First-principles data

SrAt2·2H2O [C2/c, monoclinic] was studied in r2SCAN shifted to the HSE06 gap + SOC, where its computed onset energy in excess of the band gap E_g equals 0.25 eV, its energy at which direct absorption first reaches 10 per micrometre equals 3.95 eV, its direct absorption coefficient at 589 nm equals 0.00 per μm and its ideal PCE at 0.5 μm absorber thickness (direct transitions only) equals 10.0 %.
RbCe2CuS4 [Cmcm, orthorhombic] was studied in r2SCAN+rVV10 shifted to the HSE06 gap, where its computed onset energy in excess of the band gap E_g equals 0.40 eV, its energy at which direct absorption first reaches 10 per micrometre equals 4.10 eV, its direct absorption coefficient at 589 nm equals 0.77 per μm and its ideal PCE at 0.5 μm absorber thickness (direct transitions only) equals 14.2 %.
Within r2SCAN shifted to the HSE06 gap, K2In3 [I4/mmm, tetragonal] is found to have a computed onset energy in excess of the band gap E_g of 0.33 eV, an energy at which direct absorption first reaches 10 per micrometre of 1.05 eV, a direct absorption coefficient at 589 nm of 83 per μm and an ideal PCE at 0.5 μm absorber thickness (direct transitions only) of 10.9 %.
Rb3Pd2Br7 [I4/mmm] was studied in r2SCAN+rVV10 shifted to the HSE06 gap, where its computed onset energy in excess of the band gap E_g equals 0.45 eV, its energy at which direct absorption first reaches 10 per micrometre equals 1.58 eV, its direct absorption coefficient at 589 nm equals 70 per μm and its ideal PCE at 0.5 μm absorber thickness (direct transitions only) equals 19.9 %.
SrCu2GeS4 [Pmn2_1, orthorhombic] was studied in r2SCAN shifted to the HSE06 gap, where its computed onset energy in excess of the band gap E_g equals 0.17 eV, its energy at which direct absorption first reaches 10 per micrometre equals 3.12 eV, its direct absorption coefficient at 589 nm equals 0.00 per μm and its ideal PCE at 0.5 μm absorber thickness (direct transitions only) equals 10.5 %.
Lu2GeBr2 [R-3m, rhombohedral] was studied in r2SCAN+rVV10 shifted to the HSE06 gap, where its computed onset energy in excess of the band gap E_g equals 0.59 eV, its energy at which direct absorption first reaches 10 per micrometre equals 1.11 eV, its direct absorption coefficient at 589 nm equals 27 per μm and its ideal PCE at 0.5 μm absorber thickness (direct transitions only) equals 10.0 %.
Within r2SCAN shifted to the HSE06 gap, Ag2HgSiO4 [Fmm2] is found to have a computed onset energy in excess of the band gap E_g of 0.37 eV, an energy at which direct absorption first reaches 10 per micrometre of 3.73 eV, a direct absorption coefficient at 589 nm of 3.5 per μm and an ideal PCE at 0.5 μm absorber thickness (direct transitions only) of 21.2 %.
K3Bi2PaO9 [P-3m1, trigonal] was studied in r2SCAN shifted to the HSE06 gap, where its computed onset energy in excess of the band gap E_g equals 0.05 eV, its energy at which direct absorption first reaches 10 per micrometre equals 2.63 eV, its direct absorption coefficient at 589 nm equals 6.0 per μm and its ideal PCE at 0.5 μm absorber thickness (direct transitions only) equals 31.1 %.
Within r2SCAN+rVV10 shifted to the HSE06 gap, C14H12F3NO4 [P-1, triclinic] is found to have a computed onset energy in excess of the band gap E_g of 0.04 eV, an energy at which direct absorption first reaches 10 per micrometre of 3.27 eV, a direct absorption coefficient at 589 nm of 0.00 per μm and an ideal PCE at 0.5 μm absorber thickness (direct transitions only) of 2.3 %.
K3Bi3SnS8 [R-3m, rhombohedral] was studied in r2SCAN+rVV10 shifted to the HSE06 gap, where its computed onset energy in excess of the band gap E_g equals 0.65 eV, its energy at which direct absorption first reaches 10 per micrometre equals 3.27 eV, its direct absorption coefficient at 589 nm equals 0.00 per μm and its ideal PCE at 0.5 μm absorber thickness (direct transitions only) equals 7.1 %.
Rb2NaBP2 [C2/m] was studied in r2SCAN+rVV10 shifted to the HSE06 gap, where its computed onset energy in excess of the band gap E_g equals 0.27 eV, its energy at which direct absorption first reaches 10 per micrometre equals 2.94 eV, its direct absorption coefficient at 589 nm equals 0.00 per μm and its ideal PCE at 0.5 μm absorber thickness (direct transitions only) equals 7.5 %.
Within r2SCAN+rVV10 shifted to the HSE06 gap, GeSiAsP [P3m1] is found to have a computed onset energy in excess of the band gap E_g of 1.44 eV, an energy at which direct absorption first reaches 10 per micrometre of 2.66 eV, a direct absorption coefficient at 589 nm of 0.36 per μm and an ideal PCE at 0.5 μm absorber thickness (direct transitions only) of 4.8 %.
Within r2SCAN+rVV10 shifted to the HSE06 gap, Sr4BiSbBr2 [P2/m, monoclinic] is found to have a computed onset energy in excess of the band gap E_g of 0.09 eV, an energy at which direct absorption first reaches 10 per micrometre of 2.09 eV, a direct absorption coefficient at 589 nm of 11 per μm and an ideal PCE at 0.5 μm absorber thickness (direct transitions only) of 29.4 %.
Within r2SCAN shifted to the HSE06 gap, Ce2N2S [P-3m1, trigonal] is found to have a computed onset energy in excess of the band gap E_g of 0.14 eV, an energy at which direct absorption first reaches 10 per micrometre of 2.20 eV, a direct absorption coefficient at 589 nm of 0.13 per μm and an ideal PCE at 0.5 μm absorber thickness (direct transitions only) of 18.5 %.
Within r2SCAN+rVV10 shifted to the HSE06 gap, Tl2Te3 [C2/c] is found to have a computed onset energy in excess of the band gap E_g of 0.21 eV, an energy at which direct absorption first reaches 10 per micrometre of 1.59 eV, a direct absorption coefficient at 589 nm of 59 per μm and an ideal PCE at 0.5 μm absorber thickness (direct transitions only) of 24.1 %.
Within r2SCAN+rVV10 shifted to the HSE06 gap, Sr2GeSb2 [P2_1/c, monoclinic] is found to have a computed onset energy in excess of the band gap E_g of 0.48 eV, an energy at which direct absorption first reaches 10 per micrometre of 1.44 eV, a direct absorption coefficient at 589 nm of 29 per μm and an ideal PCE at 0.5 μm absorber thickness (direct transitions only) of 15.2 %.
AmICl [Pnma] was studied in r2SCAN+rVV10 shifted to the HSE06 gap, where its computed onset energy in excess of the band gap E_g equals 0.16 eV, its energy at which direct absorption first reaches 10 per micrometre equals 3.09 eV, its direct absorption coefficient at 589 nm equals 0.00 per μm and its ideal PCE at 0.5 μm absorber thickness (direct transitions only) equals 15.5 %.
AtCl3 [Cmc21] was studied in r2SCAN+rVV10 shifted to the HSE06 gap, where its computed onset energy in excess of the band gap E_g equals 0.35 eV, its energy at which direct absorption first reaches 10 per micrometre equals 3.79 eV, its direct absorption coefficient at 589 nm equals 0.00 per μm and its ideal PCE at 0.5 μm absorber thickness (direct transitions only) equals 8.8 %.
Within r2SCAN+U shifted to the HSE06 gap, Cr2PaSbO8 [I-4m2, tetragonal] is found to have a computed onset energy in excess of the band gap E_g of 0.16 eV, an energy at which direct absorption first reaches 10 per micrometre of 2.29 eV, a direct absorption coefficient at 589 nm of 8.8 per μm and an ideal PCE at 0.5 μm absorber thickness (direct transitions only) of 25.4 %.
CeAg2HgCl8 [P2/m, monoclinic] was studied in r2SCAN+rVV10 shifted to the HSE06 gap, where its computed onset energy in excess of the band gap E_g equals 0.15 eV, its energy at which direct absorption first reaches 10 per micrometre equals 2.32 eV, its direct absorption coefficient at 589 nm equals 0.94 per μm and its ideal PCE at 0.5 μm absorber thickness (direct transitions only) equals 20.1 %.
Within r2SCAN+rVV10 shifted to the HSE06 gap, CsNaCeBr6 [P-31c] is found to have a computed onset energy in excess of the band gap E_g of 0.16 eV, an energy at which direct absorption first reaches 10 per micrometre of 2.92 eV, a direct absorption coefficient at 589 nm of 0.00 per μm and an ideal PCE at 0.5 μm absorber thickness (direct transitions only) of 6.0 %.
Sr2AlUS6 [P2_1/c, monoclinic] was studied in r2SCAN shifted to the HSE06 gap, where its computed onset energy in excess of the band gap E_g equals 0.59 eV, its energy at which direct absorption first reaches 10 per micrometre equals 3.12 eV, its direct absorption coefficient at 589 nm equals 0.00 per μm and its ideal PCE at 0.5 μm absorber thickness (direct transitions only) equals 4.9 %.
chromium vanadate [Pmn2_1, orthorhombic] was studied in r2SCAN+U shifted to the HSE06 gap, where its computed onset energy in excess of the band gap E_g equals 0.27 eV, its energy at which direct absorption first reaches 10 per micrometre equals 2.22 eV, its direct absorption coefficient at 589 nm equals 1.9 per μm and its ideal PCE at 0.5 μm absorber thickness (direct transitions only) equals 18.7 %.
Mg4SnSi [P4/mmm, tetragonal] was studied in r2SCAN shifted to the HSE06 gap, where its computed onset energy in excess of the band gap E_g equals 1.60 eV, its energy at which direct absorption first reaches 10 per micrometre equals 2.40 eV, its direct absorption coefficient at 589 nm equals 3.0 per μm and its ideal PCE at 0.5 μm absorber thickness (direct transitions only) equals 1.2 %.